WMo3Se4Te4 (P3m1) by r2SCAN+rVV10 -> unit cell volume 276.4 Å³, number of atoms in the cell 12
Rh5GeSi2 (P2/m) by DFT-r2SCAN -> unit cell volume 216.2 Å³, number of formula units Z 2, volume per atom 13.51 Å³